At the r2SCAN meta-GGA level, Sn3PtSr3 (C2/m, #12) shows a unit cell volume (28 atoms) of 849.5 Å³.
According to r2SCAN+rVV10, Au3TeO3F3 (R3, #146) has a unit cell volume (hexagonal axes, Z = 3) of 467.8 Å³.
At the r2SCAN meta-GGA level, Mo12Ru6SnSe24 (P-1, #2) shows a unit cell volume of 929.7 Å³ and a number of atoms in the cell of 43.
At the DFT (PBEsol) level, GaZn2AgTe4 (I-42m, #121) shows a unit cell volume of 461.5 Å³ and a number of formula units Z of 2.